First-principles data

| Crystal | Space group | Theory | Remark | Result |
|---|---|---|---|---|
| Al2BP3 | Imm2 | MACE-MPA-0+D3(BJ) (machine-learned potential) | - | cell volume V (Z = 2) 204.1 Å³; volume per atom 17.01 Å³ |
| Sr₂TlInBrCl₅ | P1 | vdW-DF-cx | - | volume of the conventional unit cell 335.3 Å³; number of atoms in the cell 10 |
| W₇B₂ | Cmmm | r2SCAN meta-GGA | - | cell volume V (Z = 2) 243.2 Å³ |
| Ga₂RuO₅ | C2/c | r2SCAN meta-GGA | - | cell volume V (32 atoms) 328.0 Å³ |
| LaIr₃SiB | P6̄m2 | r2SCAN meta-GGA | - | unit-cell volume (Z = 1) 92.94 Å³ |
| YZnAl | P6₃/mmc | SevenNet-0 (machine-learned potential) | - | unit cell volume 124.9 Å³; number of formula units Z 2 |
| SrMgVO₄ | I4mm | PET-OMat-S (machine-learned potential) | doubtful: it relaxed to a cell whose proportions differ from the given one's by over 8% | cell volume (Z = 2) 176.5 Å³; volume per atom 12.60 Å³ |
| V8Ga2PbSi | I4/mmm | PET-OMAD-S (machine-learned potential) | - | cell volume (24 atoms) 336.2 Å³; volume per atom 14.01 Å³ |
| AuSbTe₂O₈ | P2 | DFT (PBEsol) | - | cell volume (12 atoms) 179.0 Å³ |
| Ta₂Mo | Fmmm | DFT (PBE) | - | unit-cell volume (12 atoms) 208.8 Å³ |
| La₃YSnSe₃ | Pm3̄m | r2SCAN+rVV10 | - | unit-cell volume 232.7 Å³; number of atoms in the cell 8 |
| Ag₂AuCu₅ | Cmmm | DFT (PBEsol) | - | unit cell volume 215.3 Å³; number of atoms in the cell 16; volume per atom 13.46 Å³ |
| GeV₄Se₈ | I4̄m2 | r2SCANh | - | unit cell volume 559.0 Å³; number of atoms in the cell 26 |
| Ge₈Si₇C | R3m | r2SCAN meta-GGA | - | cell volume (hexagonal axes, 48 atoms) 971.7 Å³ |
| PbBi2S4 | Pnma | optB88-vdW | - | volume of the unit cell 715.1 Å³; number of formula units Z 4; volume per atom 25.54 Å³ |
| Cu2CdHfS4 | P-42m | r2SCAN meta-GGA | - | volume of the unit cell 179.4 Å³; number of atoms in the cell 8 |